Calculated properties

formula, symmetry, case, method, remark, result
As3 Cs1 Si3, Pbam, -, r²SCAN+rVV10, -, occupied As 4p band centre relative to the VBM -2.63 eV
Ti12ZnGa3, P4/mmm, -, r2SCAN, -, total magnetic moment per atom 0.0 Bohr magnetons per atom
Fe1 O6 Os1 Pa1, C2/c, -, r²SCAN+U, -, formation energy per atom -2.2 eV per atom
Co1 Ir2, I4/mmm, "(101) surface, 10.3 Å film", r2SCAN, -, average nearest-neighbor distance 2.545 Å; slab thickness between the outermost nuclei 9.324 Å; closest atom–atom distance 2.520 Å
Ge/Si(001) heterojunction with Cl incorporated interstitially at the interface, -, 1.69×10¹⁴ per cm², HSE06, another sort of site may lie lower, energy of an interstitial in bulk Si relative to the main interface site 0.03 eV; energy at an interstitial site in the interface with respect to the main interfacial site 0.00 eV; energy of an interstitial in bulk Ge relative to the main interface site 0.93 eV
Ru, -, +1.12% shear strain between [1-100] and [0001], SCAN, -, N(E) within ~0.2 eV of E_F 0.758 states/eV per atom; Fermi-surface average of v_F 6.794 10⁵ m/s
C3 Ti2 Zr2, C2/m, "(001) surface, 15.8 Å film", PBEsol, -, surface energy per unit area 2.2 J/m²
C1 Sc2 Zn1 Zr1, P4/mmm, -, r2SCAN, -, "ħω_p (intraband, unscreened) 1.96 eV; lowest principal unscreened plasma frequency 1.87 eV; lowest plasmon frequency 15.28 eV; total solar absorptance of an opaque surface 53 %; luminous transmittance T_lum for a 10 nm thin film 24 %; spectral width of the hyperbolic regime 0.00 eV"
O4 Ta1 Ti1, Cmm2, -, r²SCAN+U, -, volumetric mass density 7.09 g cm⁻³
Cu1 S5 Sb2 Sc1, Cmc2₁, cobalt-on-scandium substitution (CoSc), r²SCAN+rVV10 with HSE06 band edges, -, free-to-bound emission linewidth at 300 K (electron capture in charge state +1) 0.23 eV
monetite (CaHPO₄), P1, -, r²SCAN shifted to the HSE06 gap, -, n at 589 nm along the indicatrix axis 45° from the crystallographic c axis 1.62; n at 589 nm along the indicatrix axis 46° from the crystallographic c axis 1.64; principal refractive index at 589 nm (44° from a) 1.65
Cd1 Cu2 Ge1 S1 Se3, Cm, iron-on-copper substitution (FeCu), r²SCAN with HSE06 band edges, -, unpaired electron count at charge +1 4; unpaired electron count at charge 0 3
C5 Cr1 Nb5, Cm, "double counting: fixed, bands: pbesol, kelvin: 600", "PBEsol+DMFT at 600 K with a fixed double counting, paramagnetic", -, "E_g (DMFT, paramagnetic) 0.0 eV; effective mass enhancement from dynamical mean-field theory 1.66; DMFT electronic specific heat coefficient per formula unit 19.8 mJ/(mol K²); maximum persistent local moment μ_loc (one Cartesian component, paramagnetic DMFT) 1.16 μ_B; maximum instantaneous local moment along a single axis (DMFT) 2.28 μ_B"
K2 Np1 S3, C2/m, -, r²SCAN+rVV10, -, average partial charge on potassium by Bader partitioning 0.80 e; average partial charge on neptunium by Bader partitioning 2.06 e; average partial charge on sulfur by Bader partitioning -1.22 e
Fe2 Zn1 Zr8, C2/m, -, r2SCAN, -, elastic stiffness constant C11 137 GPa; elastic stiffness constant C12 77.4 GPa; elastic stiffness constant C13 60.9 GPa; elastic stiffness constant C22 125 GPa; elastic stiffness constant C23 69.7 GPa; elastic stiffness constant C33 150 GPa
In2 Sn1 Te1, Pmma, -, r2SCAN, -, formation energy per atom -0.2 eV per atom
AcAuGa6, P4/mmm, -, r2SCAN, -, calculated E_g (with SOC) 0.00 eV
Pt1 S1 Se5 Sn2, P3m1, at 2 GPa, r²SCAN+rVV10, -, minimum optical phonon frequency ω_min at the Γ point (imaginary modes negative) 27.73 cm⁻¹
As1 P4 Y1, P2₁/m, -, r2SCAN, -, static ε_r 14
O28 S8 Si1 Sr2, P2₁/c, -, HSE06, -, calculated E_gap 7.2 eV
C₈H₁₀K₄O₁₃, C2, conduction-band electrons, r²SCAN + SOC, "The electrons are so heavy that they may hop rather than move in bands, which the calculation assumes", thermoelectric power at 600 K and a carrier density of 1e+18 cm⁻³ -757 μV K⁻¹; thermoelectric power at 600 K and a carrier density of 1e+19 cm⁻³ -558 μV K⁻¹; thermoelectric power at 600 K and a carrier density of 1e+20 cm⁻³ -360 μV K⁻¹; thermoelectric power at 600 K and a carrier density of 1e+21 cm⁻³ -161 μV K⁻¹
Nb5 Rh2 Ta4, C2/m, -, r2SCAN, "metallic, and in good metals electrons carry most of the heat", B/G 2.88; longitudinal wave speed c_L 4.99 km s⁻¹; transverse acoustic velocity 2.43 km s⁻¹; mean sound speed 2.73 km s⁻¹; Debye temp. 315 K; κ_min 0.82 W/m-K
S3 Se2 Sn4 Sr1, Immm, on the lattice of SrPb4Se2S3, HSE06, -, calculated minimum direct band gap 0.747 eV
Ca2MnGeO6, P21/c, at 300 K, r²SCAN+U, -, median mean free path (MFP) of heat-conducting phonons 34 nm; median group velocity of heat-carrying phonons 4.4 km s⁻¹; κ-weighted median phonon relaxation time 7.9 ps